{"formula": "CaMoSbO6", "sg": "C2/c, monoclinic", "case": "121Sb Mössbauer spectroscopy", "xc": "r²SCAN", "isomer shift (IS) at the Sb site relative to InSb [mm/s]": 7.02, "quadrupolar coupling constant at the Sb nucleus [mm/s]": 5.72, "Vzz(Sb) [×10²¹ V/m²]": -13.0, "Sb-site field-gradient asymmetry parameter": 0.38}
{"formula": "B4N2PAs", "sg": "P3m1", "case": "at 12 GPa", "xc": "HSE", "density of electronic states g(E) within roughly 0.2 eV on either side of the Fermi level [states/eV per atom]": 0.016}
{"formula": "Sc2GeSe4", "sg": "Fd-3m, cubic", "case": "Ge_Se, at the allowed chemical potentials that minimize its formation energy", "xc": "r2SCAN+rVV10 with HSE06 band edges", "energy of formation for net charge +2 with the electron chemical potential at the VBM [eV]": 2.76, "energy of formation for net charge +1 with the electron chemical potential at the VBM [eV]": 2.57, "energy of formation for net charge 0 with the electron chemical potential at the VBM [eV]": 2.65, "energy of formation for net charge -1 with the electron chemical potential at the VBM [eV]": 3.16, "energy of formation for net charge -2 with the electron chemical potential at the VBM [eV]": 3.81}
{"formula": "TaMoW2Co8", "sg": "P3m1, trigonal", "xc": "GGA-PBEsol", "lowest Γ-point phonon frequency excluding acoustic modes (imaginary reported as negative) [cm^-1]": 63.30}
{"formula": "Sr2Pt4Sn3As", "sg": "P-4m2, tetragonal", "xc": "r²SCAN", "Sr 4d projected DOS at the Fermi level (states/eV per Sr atom)": 0.38, "Pt 5d projected DOS at the Fermi level (states/eV per Pt atom)": 0.29, "Sn 5s projected DOS at the Fermi level (states/eV per Sn atom)": 0.060, "Sn 5p projected DOS at the Fermi level (states/eV per Sn atom)": 0.51, "As 4s projected DOS at the Fermi level (states/eV per As atom)": 0.046, "As 4p projected DOS at the Fermi level (states/eV per As atom)": 0.25}
{"formula": "FeCoSb4", "sg": "P2/m, monoclinic", "xc": "r²SCAN", "Fe 3d projected DOS at the Fermi level (states/eV per Fe atom)": 0.63, "Co 3d projected DOS at the Fermi level (states/eV per Co atom)": 0.13, "Sb 5s projected DOS at the Fermi level (states/eV per Sb atom)": 0.008, "Sb 5p projected DOS at the Fermi level (states/eV per Sb atom)": 0.094}
{"formula": "Y3SbSe2", "sg": "Immm", "xc": "r2SCAN+rVV10", "mean interband ε″ (800–2500 nm)": 3.5}
{"formula": "Sr2MgAs2", "sg": "Cmc21, orthorhombic", "case": "O_As, 4a site at x = 0, y = 0.17, z = 0.73, growth conditions giving the lowest defect formation energy", "xc": "r2SCAN+rVV10 with HSE06 band edges", "ΔHf (EF = E_VBM + Eg/2) [eV]": 1.47}